First-principles data

TiNb5C6 [C2/m] was studied in phonons alone in r2SCAN, at 300 K, where its electron mean free path at 300 K equals 3.9 nm and its electron-phonon resistivity ρe-ph at T = 300 K equals 23.96 μΩ cm.